BiAuSCl2 (Cmcm) was studied in r2SCAN+D3, where its ρ_calc equals 7.05 g/cm3.